r2SCAN run on K2BaBe2F8 in R-3m finished: abs(C_Q) for Ba = 97.2 MHz, highest Ba NQR frequency = 48.6 MHz, main component V_zz of the EFG tensor at Be = 0.00 ×10²¹ V/m²
r2SCAN run on Ti2Ni9Zn in P4/mmm finished: abs(C_Q) for Zn = 0.575 MHz, highest Zn NQR frequency = 0.172 MHz
r2SCAN+U run on Li3MnV(P2O7)2 in P1 finished: abs(C_Q) for V = 10.1 MHz, highest V NQR frequency = 2.12 MHz
r2SCAN run on TiNbPd4 in Pmmm finished: abs(C_Q) for Nb = 28.4 MHz, highest Nb NQR frequency = 4.63 MHz
r2SCAN+U run on MgMnO(PO4) in Cc finished: abs(C_Q) for Mn = 21.7 MHz, highest Mn NQR frequency = 6.14 MHz, main component V_zz of the EFG tensor at P = 1.36 ×10²¹ V/m², (V_xx − V_yy)/V_zz at the P site = 0.26
r2SCAN run on FeGeAsO in Pmc21 finished: abs(C_Q) for O = 3.68 MHz, highest O NQR frequency = 1.10 MHz
r2SCAN run on Er2Pd2In in P4/mbm finished: abs(C_Q) for In = 178 MHz, highest In NQR frequency = 29.6 MHz
r2SCAN run on RbPtIrO6 in P312 finished: abs(C_Q) for O = 5.33 MHz, highest O NQR frequency = 1.52 MHz
r2SCAN run on LaMnCuC in P4/nmm finished: abs(C_Q) for Mn = 32.6 MHz, highest Mn NQR frequency = 9.78 MHz, main component V_zz of the EFG tensor at Cu = 7.62 ×10²¹ V/m², (V_xx − V_yy)/V_zz at the Cu site = 0.00, abs(C_Q) for Cu = 40.5 MHz, highest Cu NQR frequency = 20.3 MHz
r2SCAN run on CaNi2Si3 in Cmcm finished: abs(C_Q) for Ni = 10.7 MHz, highest Ni NQR frequency = 5.56 MHz
r2SCAN+rVV10 run on Ca6PdBi2 in P-62m finished: abs(C_Q) for Bi = 23.8 MHz, highest Bi NQR frequency = 3.97 MHz
r2SCAN run on Sr2Au3GaAl4 in P-4m2 finished: abs(C_Q) for Ga = 29.2 MHz, highest Ga NQR frequency = 14.6 MHz
r2SCAN run on ScGaAl2S6 in C2/c finished: abs(C_Q) for Ga = 32.1 MHz, highest Ga NQR frequency = 16.2 MHz, main component V_zz of the EFG tensor at Al = -0.71 ×10²¹ V/m², (V_xx − V_yy)/V_zz at the Al site = 0.74, abs(C_Q) for Al = 2.50 MHz, highest Al NQR frequency = 0.691 MHz
r2SCAN run on RbRa2IO6 in R-3 finished: abs(C_Q) for O = 8.21 MHz, highest O NQR frequency = 2.46 MHz
r2SCAN run on ScZrAu4 in P4/mmm finished: abs(C_Q) for Zr = 13.8 MHz, highest Zr NQR frequency = 4.15 MHz
r2SCAN+rVV10 run on Y8BTe4S3 in R-3m finished: abs(C_Q) for S = 1.16 MHz, highest S NQR frequency = 0.644 MHz
r2SCAN run on Zr2CoNi3Si4 in P-4m2 finished: abs(C_Q) for Co = 23.9 MHz, highest Co NQR frequency = 5.11 MHz
r2SCAN+rVV10 run on CuTaS3 in P21/m finished: abs(C_Q) for Ta = 878 MHz, highest Ta NQR frequency = 185 MHz
r2SCAN+rVV10 run on BiCl2F in Immm finished: abs(C_Q) for Cl = 18.5 MHz, highest Cl NQR frequency = 9.55 MHz, main component V_zz of the EFG tensor at F = 10.7 ×10²¹ V/m², (V_xx − V_yy)/V_zz at the F site = 0.01
r2SCAN+rVV10 run on NaHg2InS4 in I-42m finished: abs(C_Q) for In = 4.13 MHz, highest In NQR frequency = 0.688 MHz, main component V_zz of the EFG tensor at S = -10.3 ×10²¹ V/m², (V_xx − V_yy)/V_zz at the S site = 0.01, abs(C_Q) for S = 17.3 MHz, highest S NQR frequency = 8.64 MHz
r2SCAN+rVV10 run on BaAu2InSe4 in I222 finished: abs(C_Q) for In = 11.4 MHz, highest In NQR frequency = 1.81 MHz, main component V_zz of the EFG tensor at Se = -30.3 ×10²¹ V/m², (V_xx − V_yy)/V_zz at the Se site = 0.51
r2SCAN+rVV10 run on Y4SbAsTe2 in P2/m finished: abs(C_Q) for As = 7.14 MHz, highest As NQR frequency = 4.01 MHz
r2SCAN run on Pd2Pt6Cu in P-6m2 finished: abs(C_Q) for Cu = 7.26 MHz, highest Cu NQR frequency = 3.63 MHz
r2SCAN run on Sc2MgHf2 in R-3m finished: abs(C_Q) for Mg = 7.92 MHz, highest Mg NQR frequency = 2.38 MHz, main component V_zz of the EFG tensor at Hf = 11.2 ×10²¹ V/m², (V_xx − V_yy)/V_zz at the Hf site = 0.00, abs(C_Q) for Hf = 914 MHz, highest Hf NQR frequency = 196 MHz
r2SCAN run on Na2LaSbS4 in Imma finished: abs(C_Q) for Sb = 17.5 MHz, highest Sb NQR frequency = 5.26 MHz
r2SCAN+rVV10 run on RbKCo2Se4 in C2 finished: abs(C_Q) for K = 0.912 MHz, highest K NQR frequency = 0.474 MHz
r2SCAN run on TiCoPt in Cmcm finished: abs(C_Q) for Co = 28.1 MHz, highest Co NQR frequency = 5.90 MHz
r2SCAN run on CaPdO3 in R-3 finished: abs(C_Q) for O = 8.15 MHz, highest O NQR frequency = 2.33 MHz
r2SCAN run on Hf2Fe5GeB2 in P4/mbm finished: abs(C_Q) for Ge = 21.4 MHz, highest Ge NQR frequency = 3.36 MHz, main component V_zz of the EFG tensor at B = -0.24 ×10²¹ V/m², (V_xx − V_yy)/V_zz at the B site = 0.24, abs(C_Q) for B = 0.238 MHz, highest B NQR frequency = 0.120 MHz
r2SCAN run on LiLaBe2H8 in P-3 finished: abs(C_Q) for La = 50.5 MHz, highest La NQR frequency = 10.8 MHz, main component V_zz of the EFG tensor at Be = 0.49 ×10²¹ V/m², (V_xx − V_yy)/V_zz at the Be site = 0.00, abs(C_Q) for Be = 0.627 MHz, highest Be NQR frequency = 0.313 MHz
r2SCAN+rVV10 run on Rb2IrBrCl5 in I4mm finished: abs(C_Q) for Br = 318 MHz, highest Br NQR frequency = 159 MHz
r2SCAN run on La3PdGa3Ge2 in P-62m finished: abs(C_Q) for Pd = 31.3 MHz, highest Pd NQR frequency = 9.38 MHz, main component V_zz of the EFG tensor at Ga = -6.79 ×10²¹ V/m², (V_xx − V_yy)/V_zz at the Ga site = 0.18, abs(C_Q) for Ga = 28.1 MHz, highest Ga NQR frequency = 14.1 MHz